DFT results

Ba2Ag3In6 (space group P-62m, #189)
functional: r2SCAN meta-GGA
dNN(Ag–In): 2.77 Å
dNN(Ba–Ag): 3.61 Å

SrCo2Si2 (space group Fddd, #70)
functional: r2SCAN meta-GGA
compression modulus: 101 GPa

thoreaulite (Ta2SnO6), biaxial ε∥ = -4.5%, (010) plane
functional: GLLB-SC
hole eff. mass (directional harmonic avg.): 1.152 mₑ

Ba6PN2I3 (space group C2/m, #12)
functional: r²SCAN+rVV10
Ba 5p orbital occupancy per atom: 6.0
VBM-referenced center of mass of the occupied Ba 5p partial DOS: -12.73 eV
P 3p orbital occupancy per atom: 4.8
VBM-referenced center of mass of the occupied P 3p partial DOS: -0.56 eV
N 2p orbital occupancy per atom: 4.8
VBM-referenced center of mass of the occupied N 2p partial DOS: -0.41 eV

YScO3–K0.5Na0.5NbO3 heterointerface on a (001) SrTiO3 substrate
functional: a dielectric-dependent hybrid with spin–orbit coupling
remark: this method failed a lab check: barrier for electrons
conduction band lineup (K0.5Na0.5NbO3 measured from YScO3): -3.682 eV

SrCuO2 (space group Cmcm)
functional: r²SCAN+U
remark: without scattering by spins
a-axis lattice thermal conductivity κ_lat at 300 K (r2SCAN+U, phonon BTE): 5.23 W/(m K)
lattice thermal conductivity along the b axis at 300 K (BTE, r2SCAN+U): 6.36 W/(m K)
κph ∥ c (300 K, BTE, r2SCAN with Hubbard U): 11.27 W/(m K)
phonon thermal conductivity κph in the direction where it is highest, from the Boltzmann equation with r2SCAN+U at 300 K: 11.27 W/(m K)
r2SCAN+U BTE mean phonon thermal conductivity at 300 K neglecting phonon-isotope scattering: 7.65 W/(m K)

Ni5Al (space group C2/m, #12)
functional: r2SCAN meta-GGA
mean atomic volume: 10.8 Å^3/atom

AgMg2AlO4 (space group I-42m)
functional: r2SCAN meta-GGA
wavenumber of the lowest-lying optical phonon at the Brillouin zone centre (negative if imaginary): 98.85 cm⁻¹

Hf5AgSn3 (space group P63/mcm, #193)
functional: r2SCAN meta-GGA
g(EF): 0.62 per eV per atom

YWO4 (space group Cmmm, #65), (131) facet, O termination above YWO2
functional: r²SCAN+U
E − E_VBM of occupied surface states: 0.73 eV
average surface stress (fxx + fyy)/2 (positive in tension): 1.6 N/m

InGaTe3 (space group C2, #5)
functional: DFT (PBEsol)
calculated VBM–CBM gap: 0.24 eV

Ca2BiCrO6 (space group P21/m), at 600 K
functional: r²SCAN+U
50% thermal conductivity accumulation frequency: 61 cm⁻¹
90% thermal conductivity accumulation frequency: 275 cm⁻¹

Sc2PdAl6 (space group P-3m1)
functional: HISS
calculated VBM–CBM gap: 0.00 eV

In6Ga2Bi (space group C2/m)
functional: r2SCAN meta-GGA
average net Bader charge per In atom: 0.13 e
average net Bader charge per Ga atom: -0.29 e
average net Bader charge per Bi atom: -0.20 e

NaMnP2O7 (space group P21, #4)
functional: r²SCAN+U
μ_Mn: 3.39 Bohr magnetons

TiCuZn (space group P-6m2, #187)
functional: r2SCAN meta-GGA
average net Bader charge per Ti atom: 1.12 e
average net Bader charge per Cu atom: -0.66 e
average net Bader charge per Zn atom: -0.46 e

K4PbF6 (space group R-3c, #167), F 1s core-level photoemission, reference: LiF, in space group 225
functional: r2SCAN meta-GGA
core-level shift: 0.73 eV
initial-state term of the binding energy shift ΔEB: 1.78 eV
final-state screening contribution to the chemical shift: -1.05 eV

inverse spinel NiFe2O4 (space group Imma)
functional: BEEF-vdW
remark: in the model cell's axes, which needn't be the real crystal's
elastic constant C11: 260 GPa
elastic constant C12: 107 GPa
elastic constant C13: 124 GPa
elastic constant C33: 232 GPa
elastic constant C44: 67.1 GPa
elastic constant C66: 51.5 GPa

CaBiS2Cl (space group C2/m, #12), (100) facet, film thickness 6.6 Å
functional: BEEF-vdW
surface EA: 4.20 eV

CoNi9Rh2 (space group P4/mmm)
functional: r2SCAN meta-GGA
dNN(Co–Ni): 2.45 Å
Ni–Ni nearest-neighbor distance: 2.45 Å
dNN(Ni–Rh): 2.53 Å

GeSe (space group Cmcm, #63)
functional: HSE06 hybrid DFT
calculated band gap energy Eg of the free-standing monolayer: 1.28 eV

YPtP (space group P-6m2, #187)
functional: r2SCAN meta-GGA
average linear thermal expansion coefficient at 1000 K: 9.8 ×10⁻⁶ K⁻¹
average linear thermal expansion coefficient at 1300 K: 9.9 ×10⁻⁶ K⁻¹

Rb5CeO4 (space group Cmmm)
functional: r²SCAN+rVV10
average net Bader charge per Rb atom: 0.69 e
average net Bader charge per Ce atom: 2.26 e
average net Bader charge per O atom: -1.35 e

Rb2BeMnS4 (space group Fddd, #70)
functional: r²SCAN+rVV10
electron band mass: 4.20 mₑ